Calculated properties

tetragonal Hf₃Pd₄Bi₂Sb₂ (I4̄2m), evaluated at temperature T = 300 K by DFT-r2SCAN → phonon frequency at which cumulative κ_lat reaches 50% of the total 35 cm⁻¹, phonon frequency at which cumulative κ_lat reaches 90% of the total 84 cm⁻¹